We ran PBEsol on SnGePb6 (#25) and found that its unit cell volume is 303.0 Å³ and its number of formula units Z is 1.

We ran LDA on Hg3Ba2O4I2 (#12) and found that its unit cell volume is 542.5 Å³ and its number of formula units Z is 2.

When trigonal Te (P3121) is calculated with PBE+D3(BJ), the unit cell volume is 96.11 Å³ and the number of atoms in the cell is 3.

When Pt8Ti (#139) is calculated with EAM (force field), the unit cell volume is 274.2 Å³, the number of atoms in the cell is 18 and the volume per atom is 15.23 Å³.

We ran r²SCAN on Pt2PdRh3La3Ca3 (#5) and found that its unit cell volume is 559.8 Å³ and its number of atoms in the cell is 24.

When TiHf3N4 (#65) is calculated with r²SCAN+D3(BJ)-ATM, the unit cell volume is 177.2 Å³ and the number of formula units Z is 2.

We ran PET-OMat-S (machine-learned potential) on Pd3Mg2Sb (#164) and found that its unit cell volume (Z = 1) is 102.1 Å³.

When Ga5In (#123) is calculated with r²SCAN, the unit cell volume is 115.6 Å³ and the number of formula units Z is 1.

We ran r²SCAN+U on K5NaNi4O8 (Amm2) and found that its unit cell volume is 566.6 Å³ and its number of formula units Z is 2.

We ran r²SCAN+rVV10 on Al2GaCo (#136) and found that its unit cell volume (Z = 4) is 239.0 Å³.

We ran MACE-MPA-0 (machine-learned potential) on Pd6Ta7 (#166) and found that its unit cell volume (hexagonal axes, Z = 3) is 650.5 Å³.

When AlGa5As6 (#146) is calculated with GFN1-xTB (tight binding), the unit cell volume (hexagonal axes) is 850.1 Å³, the number of atoms in the cell is 36 and the volume per atom is 23.61 Å³.